First-principles data

With r²SCAN+rVV10 with HSE06 band edges, we obtain for a F monovacancy in CH10AlFN2O6P2 (space group Cmcm, no. 63) (in equilibrium with the phases into which the crystal would decompose) (remark: further charges may be stable) a defect formation energy at mid-gap of 1.87 eV.
Calculations on a Cu monovacancy in Cu2InGaTe2Se2 (space group C2, no. 5) (site 2b at 0 0.27 0.5, in the growth that favours it most) with r²SCAN+rVV10 with HSE06 band edges yield a defect formation energy at mid-gap of -0.12 eV.